Calculated properties

| crystal | space group | functional | constant-volume heat capacity at 50 K [J/(mol K)] | constant-volume heat capacity at 100 K [J/(mol K)] | constant-volume heat capacity at 200 K [J/(mol K)] | constant-volume heat capacity at 298 K [J/(mol K)] | constant-volume heat capacity at 600 K [J/(mol K)] | constant-volume heat capacity at 1000 K [J/(mol K)] | observed |
|---|---|---|---|---|---|---|---|---|---|
| RuAl6 | Cmcm | r2SCAN | 24.5 | 77.0 | 134.4 | 154.0 | 169.4 | 172.9 | - |
| orthorhombic KBF4 | - | r2SCAN | 39.6 | 65.4 | 91.2 | 108.0 | 133.2 | 142.8 | heat capacity = 112.1 J/(mol K) (orthorhombic, 298 K) |
| MgTiIrGa | F-43m | r2SCAN | 22.0 | 53.6 | 81.6 | 90.8 | 97.2 | 98.8 | - |
| Ca3GeSe4 | Pmm2 | r2SCAN+rVV10 | 69.6 | 140.0 | 180.8 | 190.4 | 197.6 | 198.4 | - |
| FrAs4O6Cl | P6/mmm | r2SCAN+rVV10 | 79 | 137 | 200 | 238 | 280 | 292 | - |
| NbN2F5 | Imm2 | r2SCAN+rVV10 | 59.2 | 104.8 | 142.4 | 160.8 | 182.4 | 190.4 | - |
| Mn2Ge3O8 | C2/m | r2SCAN+U | 23 | 81 | 178 | 235 | 296 | 313 | - |
| antifluorite K2Se | - | r2SCAN+rVV10 | 37.2 | 61.2 | 71.1 | 73.2 | 74.4 | 74.7 | - |
| Sr2Al2GeO7 | P21 | r2SCAN | 36 | 95 | 172 | 217 | 271 | 288 | - |
| K3Tl3SnO8 | R-3m | r2SCAN | 78 | 166 | 274 | 321 | 358 | 369 | - |
| Gd2GeO5 | P21/c | r2SCAN | 29.6 | 73.6 | 128.0 | 156.0 | 185.6 | 194.4 | - |
| HfNiGe | F-43m | r2SCAN | 15.9 | 43.2 | 64.2 | 69.6 | 73.5 | 74.4 | - |
| B2 YIr | Pm-3m | r2SCAN | 20.0 | 37.4 | 46.2 | 48.2 | 49.4 | 49.8 | - |
| SrVHTeO6 | P21/c | r2SCAN | 40 | 89 | 146 | 177 | 218 | 233 | - |
| LaPS | Pnma | r2SCAN | 16.5 | 42.3 | 63.3 | 69.3 | 73.5 | 74.4 | - |
| Rb2PtAs2 | Cmcm | r2SCAN+rVV10 | 69.0 | 100.5 | 117.0 | 121.0 | 124.0 | 124.5 | - |